Hartree-Fock+SOC predicts that Mg6TaNbN6 [Amm2] (remark: doubtful: it includes the strain energy of another functional's geometry) has an energy of mixing from Mg3TaN3 and Mg3NbN3 in the Cmcm structure of -0.004 meV/atom.